Computed values

crystal  symmetry  functional  result
rhombohedral Al$_{2}$SbP  R$\bar{3}$m, no. 166  DFT-r2SCAN  unit cell volume (hexagonal axes, 12 atoms) 234.8 Å³
tetragonal RuPd$_{2}$PtGe$_{2}$  P$\bar{4}$m2, no. 115  r²SCAN+rVV10  unit cell volume (6 atoms) 93.39 Å³
Ni2VGa  P4/mmm  DFT-r2SCAN  unit cell volume 48.12 Å³; number of formula units Z 1; volume per atom 12.03 Å³
MgZnSe2  P3m1  SevenNet-0 (machine-learned potential)  unit cell volume 202.6 Å³; number of atoms in the cell 8
orthorhombic GeSiO$_{4}$  Cmmm, no. 65  revPBE+D3(BJ)  unit cell volume 104.0 Å³; number of formula units Z 2
cubic PtAg$_{3}$  Pm$\bar{3}$m, no. 221  DFT-r2SCAN  unit cell volume (Z = 1) 66.56 Å³; volume per atom 16.64 Å³
cubic SnSi$_{3}$C$_{4}$  P$\bar{4}$3m, no. 215  DFT (LDA)  unit cell volume 89.76 Å³; number of formula units Z 1
Rh2ZnB  Cmcm  DFT-r2SCAN  unit cell volume (Z = 4) 189.1 Å³
trigonal WV$_{3}$Se$_{2}$Te$_{6}$  P3m1, no. 156  rev-vdW-DF2  unit cell volume (Z = 1) 285.0 Å³
tetragonal calcium difluoride  P4/mmm, no. 123  SevenNet-l3i5+D3(BJ) (machine-learned potential)  unit cell volume (3 atoms) 41.37 Å³
monoclinic titania  C2/m, no. 12  DFT-r2SCAN  unit cell volume 422.3 Å³; number of formula units Z 12
Ag4MgBeSi2Se8  P-4  DFT-r2SCAN  unit cell volume (Z = 1) 379.4 Å³
Hg2C  Fm-3m  PET-MAD-S 1.6 (machine-learned potential)  unit cell volume 218.1 Å³; number of atoms in the cell 12; volume per atom 18.17 Å³
hexagonal trilithium antimonide  P6$_{3}$/mmc, no. 194  DFT-r2SCAN  unit cell volume 158.9 Å³; number of atoms in the cell 8
rhombohedral SrSc$_{2}$B$_{2}$O$_{7}$  R32, no. 155  MACE-MPA-0 (machine-learned potential)  unit cell volume (hexagonal axes) 611.5 Å³; number of formula units Z 3
orthorhombic WRuCu$_{2}$  Cmcm, no. 63  PET-MAD-S 1.6 (machine-learned potential)  unit cell volume (Z = 4) 211.8 Å³; volume per atom 13.24 Å³
monoclinic CdSb$_{2}$S$_{4}$  C2/m, no. 12  r²SCAN+D4  unit cell volume (Z = 2) 379.3 Å³; volume per atom 27.09 Å³
monoclinic La$_{3}$YLu$_{2}$Se$_{3}$S$_{3}$  Cm, no. 8  DFT-PBEsol  unit cell volume (24 atoms) 554.1 Å³
HfSSe  C2/m  r²SCAN+rVV10  unit cell volume (12 atoms) 294.9 Å³; volume per atom 24.57 Å³
cubic AuNi$_{3}$  Pm$\bar{3}$m, no. 221  DFT-PBE  unit cell volume 50.62 Å³; number of atoms in the cell 4
BaCaMg4Bi4  Cmme  DFT-PBEsol  unit cell volume 1209 Å³; number of formula units Z 4
MoGeSi  Cmcm  DFT-PBE  unit cell volume (12 atoms) 173.6 Å³
NiSn  Pnma  DFT (LDA)  unit cell volume (Z = 4) 126.3 Å³
monoclinic Na$_{2}$LaBiS$_{4}$  P2/m, no. 10  DFT-PBEsol  unit cell volume (Z = 1) 193.1 Å³